First-principles data

r2SCAN run on orthorhombic Ca4PtGa3 (Pmm2, no. 25) finished: Drude plasma frequency = 3.4 eV, rms Fermi velocity = 0.46 ×10⁶ m/s, spin-summed density of states at the Fermi energy = 0.55 per eV per atom, electron-phonon coupling parameter λ_ep = 0.40, λ_tr = 0.50, phonon energy at 50% of the integrated transport EPC strength λ_tr = 10 meV